- CaMgCuGa (#12): r2SCAN field gradient Vzz (Ca) 2.72 ×10²¹ V/m², field gradient's asymmetry (Ca) 0.41, quadrupole coupling size (Ca) 2.68 MHz, highest NQR line (Ca) 0.564 MHz, field gradient Vzz (Mg) 0.69 ×10²¹ V/m², field gradient's asymmetry (Mg) 0.32
- KMnIn2Cl5 (Cmc21): r2SCAN+U+rVV10 field gradient Vzz (K) 1.27 ×10²¹ V/m², field gradient's asymmetry (K) 0.91, quadrupole coupling size (K) 1.86 MHz, highest NQR line (K) 1.05 MHz, field gradient Vzz (Mn) -2.09 ×10²¹ V/m², field gradient's asymmetry (Mn) 0.89
- Ca₂Sn₂Bi₃ (#12): r2SCAN+rVV10 field gradient Vzz (Ca) 0.67 ×10²¹ V/m², field gradient's asymmetry (Ca) 0.51, quadrupole coupling size (Ca) 0.660 MHz, highest NQR line (Ca) 0.138 MHz, field gradient Vzz (Sn) 13.4 ×10²¹ V/m², field gradient's asymmetry (Sn) 0.49
- Co₅PtS₈ (#216): r2SCAN field gradient Vzz (Pt) 0.00 ×10²¹ V/m²
- K₂BaI₄ (#12): r2SCAN+rVV10 field gradient Vzz (K) 0.56 ×10²¹ V/m², field gradient's asymmetry (K) 0.77, quadrupole coupling size (K) 0.811 MHz, highest NQR line (K) 0.444 MHz, field gradient Vzz (Ba) -5.58 ×10²¹ V/m², field gradient's asymmetry (Ba) 0.58
- MgCu₈ (#139): r2SCAN field gradient Vzz (Mg) -0.24 ×10²¹ V/m², field gradient's asymmetry (Mg) 0.00, quadrupole coupling size (Mg) 1.15 MHz, highest NQR line (Mg) 0.345 MHz
- LiScAs2O7 (C2): r2SCAN field gradient Vzz (Li) 0.177 ×10²¹ V/m², field gradient's asymmetry (Li) 0.68, quadrupole coupling size (Li) 0.171 MHz, highest NQR line (Li) 0.092 MHz, field gradient Vzz (Sc) 1.73 ×10²¹ V/m², field gradient's asymmetry (Sc) 0.46
- Nb₃MnRu₄ (#47): r2SCAN field gradient Vzz (Mn) -0.84 ×10²¹ V/m², field gradient's asymmetry (Mn) 0.26, quadrupole coupling size (Mn) 6.73 MHz, highest NQR line (Mn) 1.99 MHz